Simulation summary

formula	symmetry	method	result
CaCuSn	#216	r2SCAN	unit cell volume 281.8 Å³; number of atoms in the cell 12
TlNbV2O8	P21/m	r2SCAN	cell volume (Z = 2) 361.2 Å³
La2HfScGa4	#123	PET-OMAD-S (machine-learned potential)	unit cell volume 170.7 Å³; number of formula units Z 1; volume per atom 21.34 Å³
Li2SbTaO6	#146	LDA	cell volume V (hexagonal axes) 327.1 Å³; number of atoms in the cell 30
Sc2Al	#194	PET-OMATPES (a learned potential that was trained on r²SCAN), at its own relaxed structure and not DFT's	cell volume V 127.8 Å³; number of atoms in the cell 6; volume per atom 21.30 Å³
LaYCu2Si2	P-3m1	r2SCAN	unit-cell volume (Z = 1) 119.8 Å³
Ta5MoIr6	Pm	MACE-MPA-0 (machine-learned potential)	cell volume V 191.3 Å³; number of atoms in the cell 12
CsZr4N5	#65	r²SCAN+rVV10	conventional cell volume 306.8 Å³; number of formula units Z 2
PtCu4	#87	AM05	unit cell volume (10 atoms) 121.4 Å³
Mg4STe3	#38	LDA	unit cell volume 469.6 Å³; number of formula units Z 2; volume per atom 29.35 Å³
SrLiO2	#123	PBEsol+D3(BJ)	unit-cell volume (Z = 1) 51.16 Å³
Ca2Pd4Ge3Bi	#115	r2SCAN	unit-cell volume 202.4 Å³; number of atoms in the cell 10